Simulation summary

formula & space group & theory & result \\
\hline
zirconium boride Zr$_2$B$_3$ & Cmcm & r²SCAN+rVV10 & unit cell volume (Z = 4) 230.2 Å³ \\
Cd$_6$ZnSb$_2$Te$_4$ & P2$_1$/c & r²SCAN+rVV10 & unit cell volume 1650 Å³; number of atoms in the cell 52 \\